Simulation summary

193Ir Mössbauer spectroscopy of Zr6MnIr5 intermetallic (Cmmm, No. 65) was studied in r2SCAN meta-GGA, where its mean IS (vs. metallic Ir) equals 1.68 mm/s.
BaMn(PO4)2 (P-3) (at 300 K) was studied in r2SCAN+U, where its lattice thermal conductivity κ_L equals 4.3 W/mK, its lattice contribution to thermal conductivity in the isotopically pure limit equals 4.3 W/mK, its lattice thermal conductivity at a grain size of 100 nm equals 3.3 W/mK, its thermal diffusivity α (lattice only) equals 2.0 mm²/s, its heat capacity at constant volume (C_v) equals 2.16 MJ/(m³ K) and its anharmonic phonon linewidth as a percentage of phonon frequency (weighted by heat capacity) equals 1.9.
Within rev-vdW-DF2, VInSbF6 (P3) (spins 120° spiral) is found to have a mean nearest-neighbour distance of 2.120 Å.
Within r2SCAN+rVV10, a (100)-oriented surface of Ca3Au2Bi2 intermetallic (Cmmm, No. 65) (Ca3Au2Bi2 termination above Ca3Au2Bi2) is found to have a vacuum work function of 3.9 eV.
the barium lead strontium oxide Ba2PbSrO4 (Cmmm, No. 65) was studied in HSE06 hybrid DFT, where its average distance between Pb and its 6 nearest neighbours equals 2.726 Å.
Within r2SCAN meta-GGA, Ca2MgPd3As4 (P-4m2) is found to have a volumetric mass density of 6.13 g/cm3.
Na4CoO4 (P-1) was studied in r2SCAN+U, where its elastic constant C45 equals 0.7 GPa, its elastic constant C46 equals 4.8 GPa and its elastic constant C56 equals -1.8 GPa.
CSb3 (Pmma, No. 51) was studied in r2SCAN+rVV10, where its calculated energy band gap equals 0.0 eV.
Within MACE-MPA-0 (machine-learned potential), CdHg5S2Se4 (P1, No. 1) is found to have a minimum optical phonon frequency ω_min at the Γ point (imaginary modes negative) of 21.51 cm-1.
Mg4TiPt5 intermetallic (P4/mmm, No. 123) was studied in r2SCAN meta-GGA, where its ρλ product along the least favorable axis equals 14.3 ×10⁻¹⁶ Ω m² and its current spin polarization equals -4 %.
Within r2SCAN meta-GGA, Ca2NiZn2 intermetallic (C2/m, No. 12) is found to have an interband imaginary permittivity ε″ at 3 eV of 5.8 and an interband imaginary permittivity ε″ at 5 eV of 2.6.
the niobium vanadium germanide Nb2VGe2 (P4/mbm, No. 127) was studied in r2SCAN meta-GGA, where its absolute value of the nuclear quadrupole coupling constant of vanadium equals 0.252 MHz, its max. NQR freq. (V) equals 0.054 MHz, its zz component of the Ge electric-field-gradient tensor in its principal axis system equals 6.14 ×10²¹ V/m², its asymmetry parameter of the electric field gradient at Ge equals 0.13, its absolute value of the nuclear quadrupole coupling constant of germanium equals 29.1 MHz and its max. NQR freq. (Ge) equals 4.84 MHz.